Simulation summary

r2SCAN predicts that AuGeSe (Pca2$_{1}$, No. 29) has a field gradient Vzz (Ge) of 1.82 ×10²¹ V/m², a field gradient's asymmetry (Ge) of 0.34, a quadrupole coupling size (Ge) of 8.64 MHz, a highest NQR line (Ge) of 1.43 MHz, a field gradient Vzz (Se) of -3.89 ×10²¹ V/m² and a field gradient's asymmetry (Se) of 0.96.
r2SCAN predicts that La$_{12}$Ni$_{6}$P (Im$\bar{3}$, No. 204) has a field gradient Vzz (La) of -6.14 ×10²¹ V/m², a field gradient's asymmetry (La) of 0.19, a quadrupole coupling size (La) of 30.6 MHz, a highest NQR line (La) of 6.53 MHz, a field gradient Vzz (Ni) of 7.06 ×10²¹ V/m² and a field gradient's asymmetry (Ni) of 0.39.
r2SCAN gives Na$_{3}$Cd$_{2}$PaS$_{6}$ (C2/m, No. 12) a field gradient Vzz (Cd) of 0.77 ×10²¹ V/m², a field gradient's asymmetry (Cd) of 0.05, a field gradient Vzz (Pa) of -3.72 ×10²¹ V/m² and a field gradient's asymmetry (Pa) of 0.21.
r2SCAN gives VMoPd$_{4}$ (Pmmm, No. 47) a field gradient Vzz (V) of 2.87 ×10²¹ V/m², a field gradient's asymmetry (V) of 0.27, a quadrupole coupling size (V) of 3.61 MHz, a highest NQR line (V) of 0.768 MHz, a field gradient Vzz (Mo) of -2.23 ×10²¹ V/m² and a field gradient's asymmetry (Mo) of 0.34.
r2SCAN+U gives NiSe2O5 (C2/c) a field gradient Vzz (Ni) of -0.25 ×10²¹ V/m², a field gradient's asymmetry (Ni) of 0.36, a quadrupole coupling size (Ni) of 0.975 MHz, a highest NQR line (Ni) of 0.498 MHz, a field gradient Vzz (Se) of -37.4 ×10²¹ V/m² and a field gradient's asymmetry (Se) of 0.48.
r2SCAN predicts that MgIr2B2 (I4/mmm) has a field gradient Vzz (Mg) of -2.43 ×10²¹ V/m², a field gradient's asymmetry (Mg) of 0.00, a quadrupole coupling size (Mg) of 11.7 MHz, a highest NQR line (Mg) of 3.51 MHz, a field gradient Vzz (B) of -0.74 ×10²¹ V/m² and a field gradient's asymmetry (B) of 0.00.
r2SCAN predicts that Ti$_{4}$ZnSn (Pmmn, No. 59) has a field gradient Vzz (Zn) of 1.82 ×10²¹ V/m², a field gradient's asymmetry (Zn) of 0.06, a quadrupole coupling size (Zn) of 5.37 MHz, a highest NQR line (Zn) of 1.61 MHz, a field gradient Vzz (Sn) of 10.5 ×10²¹ V/m² and a field gradient's asymmetry (Sn) of 0.74.
r2SCAN+rVV10 predicts that HgAlSeBr (P3m1) has a field gradient Vzz (Al) of -1.88 ×10²¹ V/m², a field gradient's asymmetry (Al) of 0.00, a quadrupole coupling size (Al) of 6.65 MHz, a highest NQR line (Al) of 2.00 MHz, a field gradient Vzz (Se) of -11.1 ×10²¹ V/m² and a field gradient's asymmetry (Se) of 0.00.